Calculated properties

NaSnP (space group P63mc)
functional: r²SCAN+rVV10
cell volume (Z = 2): 150.8 Å³

tetragonal CdIn2Se4 (space group I-42m)
functional: HSE06+D3
cell volume: 769.4 Å³
number of formula units Z: 4

CdBiSb (space group P3m1)
functional: PET-OMat-S (machine-learned potential)
cell volume: 93.91 Å³
number of formula units Z: 1

tetragonal Sr2RhFeGe2 (space group P-4m2)
functional: SevenNet-0 (machine-learned potential)
cell volume: 136.5 Å³
number of formula units Z: 1
volume per atom: 22.75 Å³

trigonal BaBr2 (space group P-3m1)
functional: DFT (PBE)
cell volume: 147.1 Å³
number of formula units Z: 1

antiperovskite La3AlN (space group Pm-3m)
functional: r²SCAN+rVV10
cell volume: 131.3 Å³
number of atoms in the cell: 5

tetragonal ErCu2Ga2 (space group P4/nmm)
functional: DFT (r2SCAN)
cell volume (10 atoms): 164.6 Å³

orthorhombic SrAgAsO4 (space group Cmcm)
functional: MACE-MPA-0 (machine-learned potential)
cell volume (28 atoms): 444.9 Å³

luzonite-type In3GaAs4 (space group P-43m)
functional: DFT-LDA
cell volume: 208.8 Å³
number of formula units Z: 1

orthorhombic NbAuZn2 (space group Cmmm)
functional: MACE-MPA-0 (machine-learned potential)
remark: doubtful: it relaxed to a cell whose proportions differ from the given one's by over 8%
cell volume: 128.6 Å³
number of formula units Z: 2

hexagonal PtZn3 (space group P6_3/mmc)
functional: DFT (r2SCAN)
cell volume (Z = 2): 111.9 Å³
volume per atom: 13.99 Å³

orthorhombic Pb2MnF11 (space group Ibam)
functional: DFT (r2SCAN)
cell volume: 812.0 Å³
number of atoms in the cell: 56

orthorhombic InSeCl (space group Pmn2_1)
functional: r²SCAN+rVV10
cell volume (Z = 2): 176.8 Å³
volume per atom: 29.47 Å³

rhombohedral La8AuAs3Te4 (space group R-3m)
functional: r²SCAN+rVV10
cell volume (hexagonal axes): 1520 Å³
number of atoms in the cell: 48
volume per atom: 31.66 Å³

BaNi2Sb4 (space group Fddd)
functional: DFT (r2SCAN)
cell volume: 1537 Å³
number of formula units Z: 8

trigonal Hg3HfSe2F6 (space group P-3m1)
functional: r²SCAN+D4
cell volume (Z = 1): 248.5 Å³
volume per atom: 20.71 Å³

Mn2FeGa2Al (space group Pmm2)
functional: DFT (r2SCAN)
cell volume: 81.78 Å³
number of atoms in the cell: 6
volume per atom: 13.63 Å³

rhombohedral NaIBr6 (space group R-3)
functional: r²SCAN-L
cell volume (hexagonal axes): 782.3 Å³
number of formula units Z: 3

Lu2TiO5 (space group P21/m)
functional: DFT (r2SCAN)
cell volume (Z = 2): 203.8 Å³

monoclinic TaNb3P4 (space group C2)
functional: DFT-LDA
cell volume: 245.0 Å³
number of formula units Z: 2

hexagonal CdS (space group P6_3mc)
functional: PET-OMAD-S (machine-learned potential)
cell volume (16 atoms): 395.9 Å³

petedunnite (CaZnSi2O6) (space group C2/c)
functional: rigid-ion Morse (force field)
cell volume (40 atoms): 444.8 Å³
volume per atom: 11.12 Å³

InGa2AlO6 (space group Cm)
functional: SevenNet-0 (machine-learned potential)
cell volume: 229.4 Å³
number of atoms in the cell: 20

Cu2ZrS3 (space group C2/m)
functional: PET-OMAD-S+D3(BJ) (machine-learned potential)
cell volume: 408.1 Å³
number of atoms in the cell: 24

orthorhombic Rb2Li2MgZnSe4 (space group C222)
functional: DFT (r2SCAN)
cell volume: 506.6 Å³
number of formula units Z: 2

monoclinic RbHgBeF6 (space group C2)
functional: DFT (r2SCAN)
cell volume: 291.4 Å³
number of atoms in the cell: 18

orthorhombic ScTaCo2Sb2 (space group Pmn2_1)
functional: DFT (r2SCAN)
cell volume: 213.2 Å³
number of formula units Z: 2

cubic LiInRh4O8 (space group F-43m)
functional: DFT (r2SCAN)
cell volume (56 atoms): 646.8 Å³

AgGaOS (space group P21/c)
functional: DFT (r2SCAN)
cell volume (16 atoms): 291.6 Å³
volume per atom: 18.23 Å³

monoclinic Cu5Mg4Te3O18 (space group C2/c)
functional: r²SCAN+U
cell volume (Z = 4): 1337 Å³
volume per atom: 11.14 Å³

cubic Zn2Si (space group Fm-3m)
functional: PET-OMat-S (machine-learned potential)
cell volume: 206.3 Å³
number of formula units Z: 4
volume per atom: 17.19 Å³

orthorhombic IrSn2Pb2 (space group Pnc2)
functional: LAK
cell volume (10 atoms): 273.0 Å³